With r²SCAN+rVV10, we obtain for a film of TaAs(001) [I41md] on BAs(100) [F-43m] a shortest interatomic distance across the interface of 2.45 Å.